{"compound": "Ca2Y", "space_group": "Cmcm", "method": "r2SCAN", "elastic constant C44 [GPa]": 13.1, "elastic constant C55 [GPa]": 13.6, "elastic constant C66 [GPa]": 8.8}
{"compound": "La12CrMo11N36", "space_group": "P1", "method": "r2SCAN", "ρ [g/cc]": 5.60, "decomposition energy (negative if stable) [meV per atom]": 19, "energy of cohesion [eV per atom]": 5.83}
{"compound": "Pr2AuP3", "space_group": "Pnma", "method": "r2SCAN", "density of states at the Fermi level [per eV per atom]": 0.092}
{"compound": "ZrWTe4", "space_group": "Cm", "method": "r2SCAN+rVV10", "mean atomic volume [A^3/atom]": 28.4}
{"compound": "Ti5Ru4In", "space_group": "P4/mmm", "method": "r2SCAN", "Im ε_inter at ħω = 0.5 eV": 87, "Im ε_inter at ħω = 0.75 eV": 51, "Im ε_inter at ħω = 1 eV": 30, "Im ε_inter at ħω = 1.25 eV": 26, "Im ε_inter at ħω = 1.5 eV": 28, "Im ε_inter at ħω = 2 eV": 35}
{"compound": "FeTaTe3", "space_group": "P2_1/m", "method": "r2SCAN+rVV10", "average phonon frequency [cm-1]": 133, "θ_D (from mean phonon frequency) [K]": 255, "widest gap in the phonon density of states [cm-1]": 21, "zero-point energy correction [meV per atom]": 24.7, "gravimetric heat capacity at constant volume (298 K) [kJ/(kg K)]": 0.193}
{"compound": "Y3Ga4Ge2", "space_group": "C2/m", "method": "r2SCAN", "free-carrier plasma frequency [eV]": 3.87, "r.m.s. Fermi speed [×10⁵ m/s]": 6.82, "ρλ [×10⁻¹⁶ Ω m²]": 23.0, "smallest intraband plasma frequency [eV]": 3.68, "maximum Drude plasma frequency [eV]": 4.06, "ρλ along the most favorable axis [×10⁻¹⁶ Ω m²]": 21.3}
{"compound": "Mg3Te2S", "space_group": "Cc", "system": "(001) biaxial strain, ε = +0.75%", "method": "r2SCAN", "wavenumber of the lowest-lying optical phonon at the Brillouin zone centre (negative if imaginary) [cm-1]": 48.39, "average electronic part of the relative permittivity": 4.695, "polarization-averaged long-wavelength refractive index": 2.167}
{"compound": "Sn2Nb2O7", "space_group": "C2/m", "system": "electrons", "method": "HSE06 with spin–orbit coupling", "S at carrier concentration 1e+18 cm⁻³ and T = 900 K [μV K⁻¹]": -783, "S at carrier concentration 1e+19 cm⁻³ and T = 900 K [μV K⁻¹]": -585, "S at carrier concentration 1e+20 cm⁻³ and T = 900 K [μV K⁻¹]": -388, "S at carrier concentration 1e+21 cm⁻³ and T = 900 K [μV K⁻¹]": -201}
{"compound": "Zn2SnGeAs4", "space_group": "I-4", "method": "r2SCAN", "m_h* (harmonic average over directions) [m₀]": 0.081}
{"compound": "HfPd5Ag2", "space_group": "I4/mmm", "method": "r2SCAN", "reflectivity at 450 nm [%]": 63, "reflectivity at 550 nm [%]": 59, "reflectivity at 633 nm [%]": 57, "reflectivity at 650 nm [%]": 57}
{"compound": "CrH2P3O10·2H2O", "space_group": "P2/c", "method": "HSE06", "optical dielectric constant": 2.49, "RI": 1.58, "refractive index anisotropy (Δn)": 0.055, "sub-gap reflectivity R": 0.050, "electronic polarizability volume [Å³ per formula unit]": 17.8}
{"compound": "ZrO2", "space_group": "P4_2/nmc", "system": "niobium atom occupying a zirconium lattice site", "method": "r2SCAN with HSE06 band edges", "full width at half maximum of the emission band at 300 K for hole capture at charge 0 [eV]": 0.64}
{"compound": "BaEuH2I2", "space_group": "P4mm", "method": "r2SCAN+rVV10", "net magnetization [μB/atom]": 0.00}
{"compound": "ordered In0.25Al0.75As(100) surface", "space_group": "P-43m", "method": "the study of adsorption in HSE06+D4 (starting from r2SCAN's structures)", "E_ads(H) from HSE06+D4 [eV]": 0.61}
{"compound": "Sc2Fe3Al", "space_group": "P6_3/mmc", "method": "phonons alone in PBEsol, with the spins held in order, at 300 K", "phonon-limited electron mean free path at 300 K [nm]": 2.8, "ρ_ph(300 K) [μΩ cm]": 118.49}
{"compound": "ErSnGe", "space_group": "Cmcm", "system": "(001) surface, 4.0 Å film", "method": "MACE-MPA-0 (machine-learned potential)", "specific surface energy [J m⁻²]": 0.93}
{"compound": "Na2AgAlAs2", "space_group": "Ibam", "method": "HSE06", "net magnetization [μB/atom]": 0.00}
{"compound": "Y5RuAu4", "space_group": "P4/mmm", "method": "r2SCAN", "Fermi-level DOS projected onto Y 4d orbitals (per eV per Y atom)": 0.61, "Fermi-level DOS projected onto Ru 4d orbitals (per eV per Ru atom)": 0.46, "Fermi-level DOS projected onto Au 5d orbitals (per eV per Au atom)": 0.084}
{"compound": "Mg5Rh6Sn", "space_group": "Cmmm", "method": "r2SCAN", "calculated electronic band gap E_g with SOC included [eV]": 0.00}
{"compound": "K2BiRuO6", "space_group": "Fm-3m", "method": "PBEsol", "electronic density of states near the Fermi level (within about 0.2 eV) [states/eV per atom]": 0.543, "electron spin polarization in an energy window around E_F [%]": 64.69, "VRH shear modulus G [GPa]": 48.48, "isotropic Young's modulus in the Voigt–Reuss–Hill (VRH) scheme [GPa]": 126.3, "c11 [GPa]": 239.7, "c12 [GPa]": 40.28}
{"compound": "Cu4CdZnSn2S8", "space_group": "P-42m", "system": "lithium atom occupying a zinc lattice site, in the growth limit that most favours this defect", "method": "r2SCAN with HSE06 band edges", "formation energy in the 0 charge state with the Fermi level at the valence band maximum [eV]": 0.73, "formation energy in the -1 charge state with the Fermi level at the valence band maximum [eV]": 0.80}
{"compound": "TaV2O6", "space_group": "P4_1", "method": "r2SCAN+U", "ρ [g/cc]": 6.57, "decomposition energy (negative if stable) [meV per atom]": 6}
{"compound": "K(110)/AlP(110) interface", "method": "r2SCAN+rVV10", "shortest nearest-neighbor distance across the interface [Å]": 3.27, "interface dipole (ID) [eV]": -1.92}